DFT results

HSE06 gives HgSe in I4 a computed lowest direct bandgap of 2.53 eV. Experiment gives HgSe (F-43m) a band gap of 0.0 eV (zero-gap material).
HSE06 gives CsBiF6 in R-3 a computed lowest direct bandgap of 5.70 eV and a crystal density of 4.60 g cm⁻³.
r2SCAN+D4 predicts that NO2 in R3m has a computed lowest direct bandgap of 1.48 eV.
HSE06 predicts that PrOI in P4/nmm (remark: 4f levels left out) has a computed lowest direct bandgap of 4.71 eV.
HSE06 predicts that KAsP2O8 in P-3 has a computed lowest direct bandgap of 5.58 eV.
r2SCAN+rVV10 predicts that Cs2CuBr4 in Pnma has a computed lowest direct bandgap of 0.46 eV.
HSE06 gives RuAsP in Pmn2_1 a computed lowest direct bandgap of 1.68 eV.
r2SCAN gives TiP2O7 in Pa-3 a computed lowest direct bandgap of 3.35 eV.